DFT results

| crystal | symmetry | functional | interband ε2 at 3 eV | interband ε2 at 5 eV |
|---|---|---|---|---|
| PdRhTe | P21/m, No. 11 | DFT-r2SCAN | 12 | 6.2 |
| Y2Cu2Au | C2/m, No. 12 | DFT-r2SCAN | 8.1 | 4.1 |